Computed values

Calculations on Pt2VS4Te2 (C2/m) with r2SCAN+D3(BJ) yield a volume of the unit cell (18 atoms) of 387.9 Å³.

With GGA-PBE, we obtain for Co2PdSi6 (I4/mmm) a volume of the unit cell of 249.4 Å³ and a number of formula units Z of 2.